crystal  symmetry  system  functional  remark  result
trigonal SnPbSi<sub>2</sub>S<sub>6</sub>  #149  -  rVV10  -  mean atomic volume 24.6 Å³/atom
rhombohedral Sc<sub>3</sub>Hf<sub>5</sub>As<sub>8</sub>  #166  -  DFT (r2SCAN)  -  mean Bader effective charge Q<sub>B</sub> of Sc 1.62 e; mean Bader effective charge Q<sub>B</sub> of Hf 1.77 e; mean Bader effective charge Q<sub>B</sub> of As -1.71 e
tetragonal BaCuGa<sub>3</sub>  #107  with the lattice vectors of BaCuSn<sub>3</sub>  PBEsol+D3  -  DOS within ~0.2 eV of E<sub>F</sub> 0.570 states/eV per atom
orthorhombic V<sub>12</sub>NiSi<sub>3</sub>  #47  -  DFT (r2SCAN)  -  electronic density of states at the Fermi level N(E<sub>F</sub>) 1.05 per eV per atom
YPSe2S2  P-1  -  r2SCAN+rVV10  -  formation energy relative to the convex hull 18 meV per atom; cohesive energy 4.34 eV/atom; density ρ 3.66 g/cm³
hexagonal YGaO3  P63cm  -  DFT (r2SCAN)  signs depend on the cell's orientation  second-order nonlinear coefficient d<sub>33</sub> 0.76 pm/V; second-order nonlinear coefficient d<sub>31</sub> -0.46 pm/V
Hf3ZrN4  P63/mmc  (0001) surface, ending in half a plane of Hf over N  DFT (r2SCAN)  -  E<sub>vac</sub> − E<sub>F</sub> 4.20 eV
rhombohedral AgNiS<sub>2</sub>  #166  -  DFT (r2SCAN)  -  unscreened Drude plasma frequency ħω_p 2.46 eV; smallest principal value of unscreened ħω_p 0.55 eV; lowest plasmon energy 18.30 eV; solar absorptance at zero transmittance 58 %; daylight transmittance of a 10 nm film 37 %; spectral width of the indefinite-permittivity range 0.24 eV
rhombohedral Sc<sub>2</sub>Ru<sub>3</sub>Co  #166  +2% strain applied along the [0001] axis  DFT (LDA)  -  net spin moment 0.00 μB per atom
Cmcm Pd3Te2(010) on I-42d ZnSiAs2(100)  -  -  r2SCAN+rVV10 with HSE06 band edges  this method failed a lab check: a barrier's change between two metals on one substrate  n-type barrier height 1.06 eV; p-type barrier height 0.63 eV
SrCaGa2Si2  P63/mmc  -  DFT (r2SCAN)  -  magnitude of e²qQ/h at the Ca site 0.727 MHz; max. NQR freq. (Ca) 0.156 MHz; principal EFG component V<sub>zz</sub> at the Ga site 1.49 ×10²¹ V/m²; quadrupole asymmetry parameter for gallium 0.00; magnitude of e²qQ/h at the Ga site 6.16 MHz; max. NQR freq. (Ga) 3.08 MHz
orthorhombic MgIrO<sub>4</sub>  #30  calculated at 300 K  DFT (r2SCAN)  -  phonon frequency below which 50% of the heat is carried 82 cm^-1; phonon frequency below which 90% of the heat is carried 179 cm^-1